DFT results

tetragonal ordered Ga0.75Al0.25P (I-42m), antisite phosphorus on the aluminum sublattice
functional: r2SCAN with HSE06 band edges
zero-phonon line energy E_ZPL for capture of an electron by the defect with charge +2: 1.19 eV
lattice reorganization energy λ (e⁻ capture, initial q = +2): 0.27 eV
⟨ħω⟩ (e⁻ capture, initial q = +2): 34 meV
S (Huang–Rhys, lower bound) for e⁻ capture at q = +2: 8.1
classical barrier for nonradiative electron capture in the +2 charge state: 0.78 eV
free-to-bound emission peak (radiative electron capture, initial q = +2): 0.92 eV

α-As2Se3, nickel interstitial defect
functional: DD-RSH-CAM
remark: further charges may be stable
ZPL position for hole capture by a center of charge +1: 1.62 eV
lattice reorganization energy λ (h⁺ capture, initial q = +1): 0.17 eV
mean energy of the phonons coupled to hole capture by a centre of charge +1: 19 meV
lower bound on the HR factor for hole capture at charge +1: 9.1
classical hole capture barrier (q = +1): 3.09 eV
PL peak position for radiative hole capture by the +1 charge state: 1.45 eV

scheelite SrWO4 (I41/a), fluorine substituting for oxygen
functional: r2SCAN with HSE06 band edges
ZPL position for hole capture by a center of charge 0: 4.21 eV
lattice reorganization energy λ (h⁺ capture, initial q = 0): 1.20 eV
mean energy of the phonons coupled to hole capture by a centre of charge 0: 62 meV
lower bound on the HR factor for hole capture at charge 0: 19.3
classical hole capture barrier (q = 0): 1.88 eV
PL peak position for radiative hole capture by the 0 charge state: 3.01 eV

monoclinic BeAs2 (C2/c), hydrogen interstitial defect
functional: r2SCAN with HSE06 band edges
remark: further charges may be stable
ZPL position for hole capture by a center of charge -1: 0.63 eV
lattice reorganization energy λ (h⁺ capture, initial q = -1): 0.13 eV
mean energy of the phonons coupled to hole capture by a centre of charge -1: 67 meV
lower bound on the HR factor for hole capture at charge -1: 1.9
classical hole capture barrier (q = -1): 0.48 eV
PL peak position for radiative hole capture by the -1 charge state: 0.50 eV

monoclinic YAl7N8 (Cm), interstitial nitrogen
functional: r2SCAN with HSE06 band edges
ZPL position for hole capture by a center of charge -1: 2.46 eV
lattice reorganization energy λ (h⁺ capture, initial q = -1): 0.84 eV
mean energy of the phonons coupled to hole capture by a centre of charge -1: 81 meV
lower bound on the HR factor for hole capture at charge -1: 10.3
classical hole capture barrier (q = -1): 0.79 eV
PL peak position for radiative hole capture by the -1 charge state: 1.63 eV

CuPt-ordered GaAs0.5P0.5 (R3m), phosphorus monovacancy
functional: r2SCAN with HSE06 band edges
remark: further charges may be stable
ZPL position for hole capture by a center of charge -3: 1.01 eV
lattice reorganization energy λ (h⁺ capture, initial q = -3): 0.06 eV
PL peak position for radiative hole capture by the -3 charge state: 0.95 eV
photoluminescence linewidth at room temperature for recombination of a valence-band hole with the defect in charge state -3: 0.13 eV

rhombohedral BiSc(BO3)2 (R-3), silicon substituting for boron
functional: r2SCAN with HSE06 band edges
ZPL position for hole capture by a center of charge -1: 2.94 eV
mean energy of the phonons coupled to hole capture by a centre of charge -1: 55 meV
photoluminescence linewidth at room temperature for recombination of a valence-band hole with the defect in charge state -1: 0.76 eV

zircon-type ScVO4 (I41/amd), chlorine substituting for oxygen
functional: r2SCAN with HSE06 band edges
remark: further charges may be stable
ZPL position for hole capture by a center of charge 0: 3.13 eV
lattice reorganization energy λ (h⁺ capture, initial q = 0): 1.01 eV
mean energy of the phonons coupled to hole capture by a centre of charge 0: 81 meV
lower bound on the HR factor for hole capture at charge 0: 12.5
classical hole capture barrier (q = 0): 1.11 eV
PL peak position for radiative hole capture by the 0 charge state: 2.12 eV

rhombohedral PtS2 (R-3m), nitrogen substituting for sulfur
functional: r2SCAN+rVV10 with HSE06 band edges
ZPL position for hole capture by a center of charge -1: 1.56 eV
lattice reorganization energy λ (h⁺ capture, initial q = -1): 0.28 eV
mean energy of the phonons coupled to hole capture by a centre of charge -1: 51 meV
lower bound on the HR factor for hole capture at charge -1: 5.4
classical hole capture barrier (q = -1): 1.48 eV
PL peak position for radiative hole capture by the -1 charge state: 1.28 eV

zincblende CdS (F-43m), interstitial sulfur
functional: r2SCAN with HSE06 band edges
zero-phonon line energy E_ZPL for capture of an electron by the defect with charge +1: 1.44 eV
lattice reorganization energy λ (e⁻ capture, initial q = +1): 0.44 eV
⟨ħω⟩ (e⁻ capture, initial q = +1): 36 meV
S (Huang–Rhys, lower bound) for e⁻ capture at q = +1: 12.2
classical barrier for nonradiative electron capture in the +1 charge state: 0.58 eV
free-to-bound emission peak (radiative electron capture, initial q = +1): 1.00 eV

c-Si, nitrogen interstitial defect
functional: r2SCAN with HSE06 band edges
zero-phonon line energy E_ZPL for capture of an electron by the defect with charge +1: 0.62 eV
lattice reorganization energy λ (e⁻ capture, initial q = +1): 0.28 eV
⟨ħω⟩ (e⁻ capture, initial q = +1): 21 meV
S (Huang–Rhys, lower bound) for e⁻ capture at q = +1: 13.3
classical barrier for nonradiative electron capture in the +1 charge state: 0.10 eV
free-to-bound emission peak (radiative electron capture, initial q = +1): 0.34 eV

rhombohedral RbZn2(BO3)Cl2 (R32), lithium substituting for zinc
functional: r2SCAN with HSE06 band edges
remark: further charges may be stable
zero-phonon line energy E_ZPL for capture of an electron by the defect with charge 0: 3.86 eV
lattice reorganization energy λ (e⁻ capture, initial q = 0): 1.78 eV
⟨ħω⟩ (e⁻ capture, initial q = 0): 54 meV
classical barrier for nonradiative electron capture in the 0 charge state: 0.61 eV
free-to-bound emission peak (radiative electron capture, initial q = 0): 2.08 eV
luminescence band width at room temperature for capture of an electron by the defect with charge 0: 0.83 eV

orthorhombic SrLu2O4 (Pnma), zirconium substituting for lutetium, 4c (0.08, 0.25, 0.89)
functional: r2SCAN with HSE06 band edges
remark: further charges may be stable
ZPL position for hole capture by a center of charge 0: 4.62 eV
lattice reorganization energy λ (h⁺ capture, initial q = 0): 0.98 eV
mean energy of the phonons coupled to hole capture by a centre of charge 0: 63 meV
lower bound on the HR factor for hole capture at charge 0: 15.6
classical hole capture barrier (q = 0): 3.35 eV
PL peak position for radiative hole capture by the 0 charge state: 3.63 eV

monoclinic C4H6N7NaO2 (P21/c), hydrogen monovacancy, at (0.49, 0.59, 0.25) on a 4e lattice site
functional: r2SCAN+rVV10 with HSE06 band edges
ZPL position for hole capture by a center of charge 0: 2.76 eV
lattice reorganization energy λ (h⁺ capture, initial q = 0): 2.08 eV
mean energy of the phonons coupled to hole capture by a centre of charge 0: 99 meV
lower bound on the HR factor for hole capture at charge 0: 21.0
classical hole capture barrier (q = 0): 0.06 eV

InGa7As8 (F-43m), As on In's site
functional: r2SCAN with HSE06 band edges
remark: further charges may be stable
zero-phonon line energy E_ZPL for capture of an electron by the defect with charge +2: 0.62 eV
lattice reorganization energy λ (e⁻ capture, initial q = +2): 0.18 eV
⟨ħω⟩ (e⁻ capture, initial q = +2): 22 meV
S (Huang–Rhys, lower bound) for e⁻ capture at q = +2: 8.2
classical barrier for nonradiative electron capture in the +2 charge state: 0.27 eV
free-to-bound emission peak (radiative electron capture, initial q = +2): 0.44 eV

tetragonal Ti2Ni2GaSb (I-42d), antimony monovacancy
functional: r2SCAN with HSE06 band edges
remark: further charges may be stable
ZPL position for hole capture by a center of charge 0: 0.49 eV
lattice reorganization energy λ (h⁺ capture, initial q = 0): 0.06 eV
PL peak position for radiative hole capture by the 0 charge state: 0.43 eV
photoluminescence linewidth at room temperature for recombination of a valence-band hole with the defect in charge state 0: 0.13 eV

monoclinic BiRuSe (P21/c), ruthenium monovacancy
functional: r2SCAN with HSE06 band edges
remark: further charges may be stable
ZPL position for hole capture by a center of charge 0: 0.49 eV
lattice reorganization energy λ (h⁺ capture, initial q = 0): 0.05 eV
PL peak position for radiative hole capture by the 0 charge state: 0.44 eV
photoluminescence linewidth at room temperature for recombination of a valence-band hole with the defect in charge state 0: 0.12 eV

antiperovskite Mg3BiN, carbon substituting for bismuth
functional: r2SCAN with HSE06 band edges
zero-phonon line energy E_ZPL for capture of an electron by the defect with charge 0: 0.81 eV
lattice reorganization energy λ (e⁻ capture, initial q = 0): 0.32 eV
⟨ħω⟩ (e⁻ capture, initial q = 0): 35 meV
S (Huang–Rhys, lower bound) for e⁻ capture at q = 0: 9.1
classical barrier for nonradiative electron capture in the 0 charge state: 0.19 eV
free-to-bound emission peak (radiative electron capture, initial q = 0): 0.49 eV

delta-GeS2, hydrogen interstitial defect
functional: r2SCAN+rVV10 with HSE06 band edges
ZPL position for hole capture by a center of charge -1: 2.17 eV
lattice reorganization energy λ (h⁺ capture, initial q = -1): 0.84 eV
PL peak position for radiative hole capture by the -1 charge state: 1.33 eV
photoluminescence linewidth at room temperature for recombination of a valence-band hole with the defect in charge state -1: 0.52 eV

rhombohedral ZnSnF6 (R-3), antisite tin on the zinc sublattice
functional: r2SCAN with HSE06 band edges
remark: further charges may be stable
ZPL position for hole capture by a center of charge 0: 4.11 eV
lattice reorganization energy λ (h⁺ capture, initial q = 0): 1.65 eV
mean energy of the phonons coupled to hole capture by a centre of charge 0: 53 meV
lower bound on the HR factor for hole capture at charge 0: 31.2
classical hole capture barrier (q = 0): 0.92 eV
PL peak position for radiative hole capture by the 0 charge state: 2.47 eV

rhombohedral Ag2Ta4O11 (R-3c), nitrogen substituting for oxygen, at (0.03, 0.28, 0.53), Wyckoff 36f
functional: r2SCAN with HSE06 band edges
zero-phonon line energy E_ZPL for capture of an electron by the defect with charge 0: 2.65 eV
lattice reorganization energy λ (e⁻ capture, initial q = 0): 0.93 eV
⟨ħω⟩ (e⁻ capture, initial q = 0): 54 meV
S (Huang–Rhys, lower bound) for e⁻ capture at q = 0: 17.1
classical barrier for nonradiative electron capture in the 0 charge state: 0.80 eV
free-to-bound emission peak (radiative electron capture, initial q = 0): 1.72 eV

orthorhombic La3BO3N2 (Pnma), beryllium substituting for boron
functional: r2SCAN with HSE06 band edges
zero-phonon line energy E_ZPL for capture of an electron by the defect with charge 0: 1.46 eV
lattice reorganization energy λ (e⁻ capture, initial q = 0): 0.87 eV
⟨ħω⟩ (e⁻ capture, initial q = 0): 62 meV
S (Huang–Rhys, lower bound) for e⁻ capture at q = 0: 14.1
classical barrier for nonradiative electron capture in the 0 charge state: 0.10 eV

rhombohedral ordered Mg0.5Zn0.5Se (R3m), antisite selenium on the zinc sublattice
functional: r2SCAN+rVV10 with HSE06 band edges
ZPL position for hole capture by a center of charge -1: 1.90 eV
lattice reorganization energy λ (h⁺ capture, initial q = -1): 0.81 eV
mean energy of the phonons coupled to hole capture by a centre of charge -1: 14 meV
lower bound on the HR factor for hole capture at charge -1: 57.2
classical hole capture barrier (q = -1): 0.36 eV
PL peak position for radiative hole capture by the -1 charge state: 1.09 eV

double perovskite Sr2ScSbO6 (P21/c), fluorine substituting for oxygen, at (0.2, 0.01, 0.26) on a 4e lattice site
functional: r2SCAN with HSE06 band edges
ZPL position for hole capture by a center of charge -1: 3.95 eV
lattice reorganization energy λ (h⁺ capture, initial q = -1): 1.35 eV
mean energy of the phonons coupled to hole capture by a centre of charge -1: 68 meV
lower bound on the HR factor for hole capture at charge -1: 19.8
classical hole capture barrier (q = -1): 1.25 eV
PL peak position for radiative hole capture by the -1 charge state: 2.60 eV

orthorhombic CaZr2TeO8 (Cmmm), antisite zirconium on the tellurium sublattice
functional: r2SCAN with HSE06 band edges
remark: further charges may be stable
zero-phonon line energy E_ZPL for capture of an electron by the defect with charge -1: 2.82 eV
lattice reorganization energy λ (e⁻ capture, initial q = -1): 1.42 eV
⟨ħω⟩ (e⁻ capture, initial q = -1): 48 meV
S (Huang–Rhys, lower bound) for e⁻ capture at q = -1: 29.3
classical barrier for nonradiative electron capture in the -1 charge state: 0.35 eV
free-to-bound emission peak (radiative electron capture, initial q = -1): 1.40 eV

monoclinic AgBO2 (Cc), silicon substituting for boron
functional: r2SCAN with HSE06 band edges
zero-phonon line energy E_ZPL for capture of an electron by the defect with charge 0: 1.58 eV
lattice reorganization energy λ (e⁻ capture, initial q = 0): 1.02 eV
⟨ħω⟩ (e⁻ capture, initial q = 0): 48 meV
classical barrier for nonradiative electron capture in the 0 charge state: 0.08 eV

rhombohedral ordered LiTa0.25Nb0.75O3 (R3), tungsten substituting for niobium, crystallographic site 3a located at 0, 0, 0.11
functional: r2SCAN with HSE06 band edges
remark: further charges may be stable
ZPL position for hole capture by a center of charge 0: 4.25 eV
lattice reorganization energy λ (h⁺ capture, initial q = 0): 0.68 eV
mean energy of the phonons coupled to hole capture by a centre of charge 0: 64 meV
lower bound on the HR factor for hole capture at charge 0: 10.5
classical hole capture barrier (q = 0): 4.72 eV
PL peak position for radiative hole capture by the 0 charge state: 3.57 eV

orthorhombic SrZrO3 (Pnma), interstitial zirconium
functional: r2SCAN with HSE06 band edges
remark: further charges may be stable
ZPL position for hole capture by a center of charge +2: 4.14 eV
lattice reorganization energy λ (h⁺ capture, initial q = +2): 0.92 eV
PL peak position for radiative hole capture by the +2 charge state: 3.22 eV
photoluminescence linewidth at room temperature for recombination of a valence-band hole with the defect in charge state +2: 0.59 eV

BaP8 (P-1), O on P's site, site 2i at 0.1 0.38 0.67
functional: r2SCAN with HSE06 band edges
ZPL position for hole capture by a center of charge 0: 0.87 eV
lattice reorganization energy λ (h⁺ capture, initial q = 0): 0.75 eV
mean energy of the phonons coupled to hole capture by a centre of charge 0: 8 meV
lower bound on the HR factor for hole capture at charge 0: 89.5
classical hole capture barrier (q = 0): 0.00 eV

monoclinic SrSnV2O8 (C2/c), vanadium monovacancy
functional: r2SCAN with HSE06 band edges
ZPL position for hole capture by a center of charge 0: 2.66 eV
classical hole capture barrier (q = 0): 0.04 eV

hexagonal LaHPo (P-6m2), hydrogen monovacancy
functional: r2SCAN with HSE06 band edges
ZPL position for hole capture by a center of charge 0: 1.61 eV
lattice reorganization energy λ (h⁺ capture, initial q = 0): 0.15 eV
mean energy of the phonons coupled to hole capture by a centre of charge 0: 28 meV
lower bound on the HR factor for hole capture at charge 0: 5.5
classical hole capture barrier (q = 0): 3.44 eV
PL peak position for radiative hole capture by the 0 charge state: 1.46 eV

breyite (CaSiO3), calcium monovacancy, on the 2i (0.41, 0.77, 0.35) site
functional: HSE06 hybrid DFT
zero-phonon line energy E_ZPL for capture of an electron by the defect with charge -1: 5.11 eV
lattice reorganization energy λ (e⁻ capture, initial q = -1): 1.49 eV
⟨ħω⟩ (e⁻ capture, initial q = -1): 83 meV
S (Huang–Rhys, lower bound) for e⁻ capture at q = -1: 18.0
classical barrier for nonradiative electron capture in the -1 charge state: 2.21 eV
free-to-bound emission peak (radiative electron capture, initial q = -1): 3.63 eV